Computed values

Compound; Space group; Functional; Average O 1s binding energy (core-hole method) [eV]; Site-to-site spread in O 1s binding energy (max − min) [eV]
diniobium trioxide (Nb2O3); C2/c; r²SCAN, with a core hole; 530.57; 0.18